Calculations on SrZrF6 (space group Fm-3m) with DFT-r2SCAN (remark: doubtful) yield a hole eff. mass (directional harmonic avg.) of 6.111 m₀. With rVV10, we obtain for C9H8ClNO3 (space group P-1, No. 2) (at 1.5 GPa) (remark: doubtful) a hole eff. mass (directional harmonic avg.) of 4.121 m₀. Calculations on WTeCl4 (space group P-1, No. 2) with r2SCAN+D3(BJ)-ATM yield a hole eff. mass (directional harmonic avg.) of 1.639 m₀. With DFT (LDA), we obtain for BaSrCdF6 (space group Imm2, No. 44) (remark: doubtful) a hole eff. mass (directional harmonic avg.) of 4.492 m₀. Calculations on elemental sulfur (S) (space group P3221, No. 154) (+4.5% biaxial strain in the (11-20) plane, other dimensions held) with DFT (LDA) yield a hole eff. mass (directional harmonic avg.) of 1.598 m₀. Calculations on SnZnSSe (space group P3m1, No. 156) with DFT (LDA) yield a hole eff. mass (directional harmonic avg.) of 0.246 m₀. With DFT-PBEsol, we obtain for BaBi2O6 (space group P-31m, No. 162) (remark: doubtful) a hole eff. mass (directional harmonic avg.) of 4.024 m₀. With revTPSS, we obtain for RbKCdO2 (space group I4mm, No. 107) (-1.5% biaxial strain in the (001) plane) a hole eff. mass (directional harmonic avg.) of 2.067 m₀, an E_strain of 1.559 meV per atom and an average in-plane stress (σxx + σyy)/2 (tensile > 0) of -0.601 GPa. Calculations on LiTlO (space group Pmmn) with DFT-HSE06 (remark: doubtful) yield a hole eff. mass (directional harmonic avg.) of 0.595 m₀. With HISS, we obtain for ordered Sr0.5Ca0.5GeO3 (space group P4/mmm, No. 123) (1 + 1 superlattice) (remark: doubtful) a hole eff. mass (directional harmonic avg.) of 0.913 m₀. With rSCAN, we obtain for Li4HF3 (space group Pm-3m) (+1.5% uniaxial strain along [111], other dimensions held) a hole eff. mass (directional harmonic avg.) of 2.164 m₀. Calculations on ordered Ba0.5Sr0.5ZrO3 (space group I-42m, No. 121) with r2SCAN+D3(BJ)-ATM (remark: doubtful) yield a hole eff. mass (directional harmonic avg.) of 2.589 m₀. Calculations on La3BiIn4O12 (space group Pm, No. 6) with r2SCAN-L yield a hole eff. mass (directional harmonic avg.) of 2.776 m₀. With LAK, we obtain for Sn3S5Te (space group P31m) (remark: doubtful) a hole eff. mass (directional harmonic avg.) of 0.995 m₀. Calculations on AgAlP2Se5S (space group P1, No. 1) with rVV10 (remark: doubtful) yield a hole eff. mass (directional harmonic avg.) of 0.604 m₀. With DFT-PBEsol, we obtain for Sn3P4 (space group P-43m, No. 215) a hole eff. mass (directional harmonic avg.) of 0.373 m₀, a G_Hill of 29.31 GPa, an E_VRH of 71.74 GPa, a single-crystal elastic constant C11 of 69.54 GPa and a single-crystal elastic constant C12 of 30.21 GPa. Calculations on K2NiF4-type dicalcium germanate (-0.75% biaxial strain in the (001) plane) with DFT (LDA) yield a hole eff. mass (directional harmonic avg.) of 1.192 m₀, an E_strain of 1.365 meV per atom and an average in-plane stress (σxx + σyy)/2 (tensile > 0) of -2.332 GPa. Calculations on C4H4Cl2HgN2 (space group C2/c, No. 15) with GLLB-SC yield a hole eff. mass (directional harmonic avg.) of 1.941 m₀. Calculations on Mn3BeSe4 (space group P-43m) with DFT-HSE06 (remark: not the ground state) yield a hole eff. mass (directional harmonic avg.) of 0.422 m₀, a maximum local spin moment of 4.533 μB and a BeSe–MnSe mixing energy (F-43m endmembers as reference) of 37.14 meV per atom. With DFT-PBEsol, we obtain for ordered Mg0.25Cd0.25Hg0.5Se (space group P-1, No. 2) a hole eff. mass (directional harmonic avg.) of 0.608 m₀. Calculations on ordered Mg0.8Zn0.2O (space group Immm, No. 71) with DFT-r2SCAN (remark: doubtful) yield a hole eff. mass (directional harmonic avg.) of 2.094 m₀. With DFT-r2SCAN, we obtain for ordered Sn0.5Ge0.5Sc2S4 (space group R3m, No. 160) a hole eff. mass (directional harmonic avg.) of 0.836 m₀. With DFT-r2SCAN, we obtain for Li4HgP2 (space group R-3m, No. 166) a hole eff. mass (directional harmonic avg.) of 0.620 m₀. Calculations on ordered Mg0.75Cd0.25O (space group P-6m2, No. 187) with revTPSS yield a hole eff. mass (directional harmonic avg.) of 1.027 m₀.